Calculated properties

Q: What does r²SCAN+rVV10 give for pyrochlore Pb2Ta2O7?
A: The average volume per atom is 13.9 Å3/atom.